Computed values

When a Cu interstitial (Cu_i) in 2H-molybdenum(IV) sulfide (in the growth environment that most promotes this defect) is calculated with r2SCAN+rVV10 with HSE06 band edges, the formation energy at the VBM for charge state +1 is 0.16 eV, the formation energy at the VBM for charge state 0 is 1.54 eV and the formation energy at the VBM for charge state -1 is 3.24 eV.

We ran r2SCAN+rVV10 with HSE06 band edges on a S monovacancy (V_S) in monoclinic InSiS3 [No. 12] (Wyckoff 4i, x = 0.43, y = 0, z = 0.74, growth conditions giving the defect its lowest formation energy) (remark: further charges may be stable) and found that its formation energy at the VBM for charge state 0 is 1.03 eV, its formation energy at the VBM for charge state -1 is 2.62 eV and its formation energy at the VBM for charge state -2 is 4.54 eV.

We ran r2SCAN+rVV10 with HSE06 band edges on a F dopant on a Te site (F_Te) in tetragonal Ga2TeSe2 [No. 109] (in the growth environment that most promotes this defect) and found that its formation energy at the VBM for charge state +1 is 0.90 eV, its formation energy at the VBM for charge state 0 is 1.99 eV and its formation energy at the VBM for charge state -1 is 3.30 eV.

We ran r2SCAN with HSE06 band edges on a F dopant on an O site (F_O) in YAB (yttrium aluminum borate) (crystallographic site 9e at (0.15, 0, 0.5), synthesis conditions most favoring the defect) (remark: further charges may be stable) and found that its formation energy at the VBM for charge state +1 is -2.78 eV, its formation energy at the VBM for charge state 0 is 2.92 eV and its formation energy at the VBM for charge state -1 is 8.61 eV.